Calculated properties

compound	symmetry	system	theory	remark	result	measured
sudburyite (PdSb)	P6<sub>3</sub>/mmc	(10-11) surface plane	r2SCAN meta-GGA	-	surface energy 0.78 J m-2	-
monoclinic Ba<sub>2</sub>Hg<sub>3</sub>Pd<sub>7</sub>O<sub>14</sub>	C2/m	-	r2SCAN meta-GGA	-	orbital-resolved DOS at E<sub>F</sub> for Ba 5d (eV⁻¹ per Ba atom) 0.035; orbital-resolved DOS at E<sub>F</sub> for Hg 5d (eV⁻¹ per Hg atom) 0.005; orbital-resolved DOS at E<sub>F</sub> for Pd 4d (eV⁻¹ per Pd atom) 0.16; orbital-resolved DOS at E<sub>F</sub> for O 2p (eV⁻¹ per O atom) 0.096	-
double perovskite Ca2FeMoO6	-	-	r²SCAN+U	-	density 4.66 g cm⁻³; formation energy with respect to competing phases 15 meV per atom	-
triclinic C<sub>16</sub>H<sub>20</sub>N<sub>10</sub>O<sub>8</sub>Zn	P-1	-	r²SCAN+rVV10	-	E<sub>form</sub> -0.34 eV per atom	-
Cu2CoFe3(PO4)6	P1	-	r²SCAN+U	-	mean net atomic charge of Cu from Bader analysis 1.38 e; mean net atomic charge of Co from Bader analysis 1.89 e; mean net atomic charge of Fe from Bader analysis 2.07 e; mean net atomic charge of P from Bader analysis 3.90 e; mean net atomic charge of O from Bader analysis -1.43 e	-
Mo2O5	Pmmn	-	r²SCAN+U+rVV10	-	ΔE to next VB (same spin) 0.00 eV	-
tetragonal NiRhO<sub>4</sub>	I4<sub>1</sub>md	-	r²SCAN+U	-	electric field gradient V<sub>zz</sub> at Ni -0.74 ×10²¹ V/m²; Ni-site field-gradient asymmetry parameter 0.69; absolute value of the nuclear quadrupole coupling constant of nickel 2.91 MHz; highest Ni NQR frequency 1.57 MHz; electric field gradient V<sub>zz</sub> at Rh -11.4 ×10²¹ V/m²; Rh-site field-gradient asymmetry parameter 0.46	-
trigonal RePtSe<sub>2</sub>Te<sub>2</sub>	P-3m1	-	LDA (VWN)	-	density of states N(E) averaged over approximately E<sub>F</sub> ± 0.2 eV 0.570 states/eV per atom; spin polarization near E<sub>F</sub> 44.12 %; maximum site-projected spin moment 0.800 μB	-
hexagonal ScHfZr<sub>6</sub>	P-6m2	W<sub>Zr</sub> center (site 1 of 2), 1 in 18	HSE06 hybrid DFT	-	substitutional energy 1.56 eV	-
cubic BaSnO<sub>3</sub>	Pm-3m	O<sub>i</sub> center, in the growth that favours it most	r²SCAN with HSE06 band edges	-	ΔE<sub>f</sub>(q = +2) with the Fermi energy at the VBM 2.92 eV; ΔE<sub>f</sub>(q = +1) with the Fermi energy at the VBM 2.33 eV; ΔE<sub>f</sub>(q = 0) with the Fermi energy at the VBM 3.05 eV	-
tetragonal NaLiAg<sub>2</sub>HfS<sub>4</sub>	P-42m	-	r2SCAN meta-GGA	-	atomic volume 24.8 A^3/atom	-
KMgP	P4/nmm	-	r²SCAN+rVV10	-	magnetic moment 0.00 μB/atom	-
monoclinic RuIrSb<sub>6</sub>	C2/m	121Sb Mössbauer spectrum	r²SCAN+rVV10	-	average isomer shift relative to InSb -0.30 mm/s	-
BaCuInS3	Cmcm	-	HSE06 hybrid DFT	-	calculated band gap 1.45 eV	-
rhombohedral Ba<sub>2</sub>Rh<sub>2</sub>Ga	R-3m	-	r²SCAN+rVV10	-	area-normalized exfoliation energy 30.2 meV/Å^2; per-atom exfoliation energy 99 meV per atom; exfoliation energy for a more favorable stacking order 32.1 meV/Å^2; Fermi-level DOS of the isolated layer 0.63 per eV per atom; monolayer work function 2.63 eV	-
Y6MgS8	Fm-3m	-	HSE06 hybrid DFT	-	calculated band gap 0.00 eV	-
T2-phase Ta<sub>5</sub>GeB<sub>2</sub>	-	neutral Vac<sub>Ge</sub> center, Ge-rich	r2SCAN meta-GGA	ends as B on Ge's site beside a vacancy of B	change in net magnetic moment 0.0 μB	-
tetragonal RuRhSn<sub>4</sub>	I422	-	HSE06 hybrid DFT	doubtful	density of states N(E) averaged over approximately E<sub>F</sub> ± 0.4 eV 0.341 states/eV per atom; formation energy referenced to the I4/mcm phases of RuSn<sub>2</sub> and RhSn<sub>2</sub> -11.99 meV per atom	-
monoclinic Pt<sub>3</sub>Ga<sub>4</sub>	C2/m	-	r2SCAN meta-GGA	-	CIELAB lightness L* 78; CIELAB a* 0.00; b* value -2; colour coordinate C* (CIELAB) 3	-
3R-MoSe2	R3m	+2% uniaxial strain along [0001]	HSE06+D3	-	calculated lowest direct bandgap 2.052 eV; hole effective mass m<sub>h</sub>* harmonically averaged over directions 0.942 m_e	MoSe2 (phase not stated): hole mass 0.75 m_e (monolayer, spin-resolved, heavier of two spin-split valence bands); unstrained MoSe2 (P63/mmc): smallest direct gap 1.55 eV (single crystal, 300 K, A exciton transition energy, exciton binding not added, piezoreflectance)
orthorhombic CaSn<sub>4</sub>Te<sub>5</sub>	Immm	at 300 K	r²SCAN+rVV10	-	50% quantile of the κ<sub>L</sub>-weighted phonon frequency distribution for a 100 nm grain size 55 1/cm; 90% quantile of the κ<sub>L</sub>-weighted phonon frequency distribution for a 100 nm grain size 93 1/cm	-
triclinic AgZnInSe<sub>3</sub>	P1	-	HSE12s	-	calculated band gap 1.09 eV	-
triclinic HgHfO<sub>3</sub>	P-1	-	HSE06 hybrid DFT	-	calculated minimum direct energy gap 4.40 eV; density 9.32 g cm⁻³; formation energy with respect to competing phases 25 meV per atom	-
orthorhombic Ba<sub>2</sub>AgSb	Amm2	-	r²SCAN+rVV10	-	reflectance at a wavelength of 450 nm 37 %; reflectance at a wavelength of 550 nm 33 %; reflectance at a wavelength of 633 nm 31 %; reflectance at a wavelength of 650 nm 32 %	-
hexagonal YScZn<sub>2</sub>Sn<sub>2</sub>	P6<sub>3</sub>/mmc	-	r2SCAN meta-GGA	-	intrinsic resistivity at 300 K 27.0 μΩ cm	-
orthorhombic LaYCuSi<sub>3</sub> (001) surface	Fmmm	outermost layer a half-occupied layer of La, subsurface 2 Si	r2SCAN meta-GGA	-	WF 2.52 eV	-
monoclinic BaPdZrSe<sub>3</sub>	P2<sub>1</sub>/m	-	r²SCAN+rVV10	-	absolute value of the nuclear quadrupole coupling constant of zirconium 21.6 MHz; highest Zr NQR frequency 6.11 MHz	-
orthorhombic Mg<sub>3</sub>SeS<sub>2</sub>	Immm	Al<sub>Mg</sub> center, site 4i at 0 0 0.33, in the growth that favours it most	r²SCAN with HSE06 band edges	further charges may be stable	defect formation energy with E<sub>F</sub> halfway between the VBM and CBM 0.15 eV	-
tetragonal La<sub>3</sub>Ni<sub>2</sub>O<sub>7</sub>	I4/mmm	-	r²SCAN+U	-	magnetic moment 0.25 μB/atom	-
Mg6MnGa2	Cm	-	r2SCAN meta-GGA	-	B<sub>0</sub> 48 GPa	-
trigonal Ba<sub>3</sub>BiTe<sub>2</sub>O<sub>9</sub>	P-3m1	-	r2SCAN meta-GGA	-	Te 5s electron count per atom (filled states) 1.4; centroid of the occupied Te 5s PDOS (E<sub>F</sub> = 0) -9.47 eV; Te 5p electron count per atom (filled states) 1.6; centroid of the occupied Te 5p PDOS (E<sub>F</sub> = 0) -6.85 eV; O 2p electron count per atom (filled states) 5.0; centroid of the occupied O 2p PDOS (E<sub>F</sub> = 0) -4.37 eV	-
MoTe	P63/m	(14-50) surface	DFT-LDA	-	WF 5.03 eV	-